First-principles data

According to PET-OMat-S (machine-learned potential), zirconium tungsten nitride (ZrWN2) in Imm2, orthorhombic has a volume of the conventional unit cell of 89.74 Å³, a number of formula units Z of 2 and a volume per atom of 11.22 Å³.
According to SCAN, Mg2PtAg intermetallic in Fm-3m, cubic has a volume of the conventional unit cell (Z = 4) of 257.2 Å³.
According to PBE0, GdAl2 in Fd-3m has a volume of the conventional unit cell (24 atoms) of 492.7 Å³.
According to HSE06+D3(BJ), C10H16N4O4 in P2_1/c, monoclinic has a volume of the conventional unit cell (Z = 2) of 628.5 Å³.
According to DFT-PBEsol, Cu3Co4Ni5 intermetallic in Pmm2, orthorhombic has a volume of the conventional unit cell of 127.5 Å³ and a number of atoms in the cell of 12.
At the DFT (r2SCAN) level, Nb4Sc4Ba7RbO24 in P-4m2, tetragonal shows a volume of the conventional unit cell (Z = 1) of 560.0 Å³ and a volume per atom of 14.00 Å³.
At the hybrid DFT (HSE06) level, CoNiCu intermetallic in P3m1, trigonal shows a volume of the conventional unit cell of 34.29 Å³ and a number of formula units Z of 1.
At the DFT (r2SCAN) level, Zr2CoIr3In2 intermetallic in C222, orthorhombic shows a volume of the conventional unit cell of 267.0 Å³ and a number of atoms in the cell of 16.
According to PET-OMat-S (machine-learned potential), Ti2FeIr intermetallic in P4/mmm, tetragonal has a volume of the conventional unit cell (Z = 1) of 56.29 Å³.
At the hybrid DFT (HSE06) level, MgPt6Cu intermetallic in Fm-3m, cubic shows a volume of the conventional unit cell of 471.7 Å³ and a number of atoms in the cell of 32.
At the SOGGA11 level, InBAs2 in P3m1 shows a volume of the conventional unit cell (Z = 2) of 162.4 Å³ and a volume per atom of 20.30 Å³.
At the HISS+SOC level, lanthanum gallium aluminum germanide (La2GaAl2Ge) in P-6m2, hexagonal shows a volume of the conventional unit cell (Z = 1) of 143.1 Å³.
According to DFT (r2SCAN), ScGaAl2P4 in P4/mmm has a volume of the conventional unit cell of 136.3 Å³ and a number of atoms in the cell of 8.
At the PET-OMat-S (machine-learned potential) level, palladium cobalt ruthenium germanide (PdCo2RuGe2) in P-6m2, hexagonal shows a volume of the conventional unit cell (Z = 1) of 80.34 Å³.
According to DFT-PBEsol, ZnPb4TeSe4 in I4/m, tetragonal has a volume of the conventional unit cell of 547.4 Å³, a number of formula units Z of 2 and a volume per atom of 27.37 Å³.
According to DFT-PBEsol, cesium beryllium bromide (CsBeBr3) in C2/m, monoclinic has a volume of the conventional unit cell (Z = 4) of 648.4 Å³.
According to DFT-PBE, GeScInSe4 in I-4m2, tetragonal has a volume of the conventional unit cell of 345.3 Å³ and a number of atoms in the cell of 14.
At the r²SCAN+rVV10 level, MoO3·H2O in P-1, triclinic shows a volume of the conventional unit cell of 151.8 Å³, a number of atoms in the cell of 14 and a volume per atom of 10.84 Å³.
According to MACE-MPA-0 (machine-learned potential), tin zinc telluride (Sn2Zn3Te5) in I-4m2, tetragonal has a volume of the conventional unit cell (20 atoms) of 721.7 Å³.
At the PET-OMat-S (machine-learned potential) level, Mn2CoPtNi12 in I4/mmm shows a volume of the conventional unit cell (Z = 2) of 365.2 Å³.
At the MACE-MPA-0 (machine-learned potential) level, Ru3PtGeSi3 in Pm, monoclinic shows a volume of the conventional unit cell of 115.4 Å³, a number of formula units Z of 1 and a volume per atom of 14.43 Å³.
At the PBEsol+D3(BJ) level, AuCu5In2 intermetallic in I4/mmm, tetragonal shows a volume of the conventional unit cell (16 atoms) of 221.5 Å³.
At the vdW-DF-cx level, double perovskite barium manganese tungstate (remark: not the ground state) shows a volume of the conventional unit cell of 550.4 Å³, a number of formula units Z of 4 and a volume per atom of 13.76 Å³.
At the hybrid DFT (HSE06) level, double perovskite PtLa2MgO6 shows a volume of the conventional unit cell of 248.0 Å³ and a number of atoms in the cell of 20.